crystal, symmetry, system, method, result
Ba₄Cu₂O₇, No. 12, -, r2SCAN+U, computed band gap 0.71 eV
Ni₂ScAsO₆, No. 146, -, r2SCAN+U shifted to the HSE06 gap, "RI at 589 nm (polarization ⊥ c) 2.07; n (E ∥ c, λ = 589 nm) 2.05"
LiSrPdP2, I-4m2, -, r2SCAN, "mean ε2 over 800–2500 nm (interband only, no Drude term) 5.8"
PtSnO₄, No. 109, at a temperature of 600 K, r2SCAN, cutoff frequency for 50% of the phonon heat transport 84 cm^-1; cutoff frequency for 90% of the phonon heat transport 186 cm^-1
NaMn₆(P₃O₁₀)(P₂O₇)₂, No. 11, -, r2SCAN+U, elastic shear modulus 39.6 GPa; Young's modulus 104 GPa; lateral contraction ratio ν 0.32; ρ 3.52 g/cm^3; modulus of hydrostatic compression 91.8 GPa; A^U 0.54
MnCu₅Ga₂, No. 123, -, r2SCAN, 4p-projected electron count per Ga site in the occupied bands 3.0; occupied Ga 4p band center relative to the Fermi level -3.84 eV
NpIn₇, No. 225, -, r2SCAN, atomic volume 26.0 Å³/atom
ZnBe2Se3, Cc, -, r2SCAN, maximum longitudinal piezoelectric stress coefficient 0.18 C m⁻²; highest longitudinal piezoelectric charge constant d 1.6 pC/N; largest shear piezoelectric strain coefficient 2.6 pC/N; abs(dh) 0.1 pC/N; highest longitudinal piezoelectric coefficient g 21.2 mV m/N; highest thickness coupling coefficient k_t² 0.3 %
Mg₆In₅Sb, No. 10, -, r2SCAN, intensity reflection coefficient at 450 nm 79 %; intensity reflection coefficient at 550 nm 78 %; intensity reflection coefficient at 633 nm 75 %; intensity reflection coefficient at 650 nm 74 %
Pb₅S₃SeTe, No. 44, -, PBEsol, wavenumber of the lowest-lying optical phonon at the Brillouin zone centre (negative if imaginary) -31.46 cm^-1
CuTaO₃, No. 12, -, r2SCAN, atomic volume 13.7 Å³/atom
LaNiRu₂Ga₄, No. 166, -, r2SCAN, absolute value of eQV_zz/h at the nickel nucleus 2.90 MHz; highest ν_NQR(Ni) 1.45 MHz